Computed values

## Fm-3m CaF2(110) on Pnma CaTiO3(100), fit 2
r2SCAN+rVV10 results
work of separation: 0.992 J/m2
closest atomic contact across the interface: 2.26 Å
interface dipole: -0.820 eV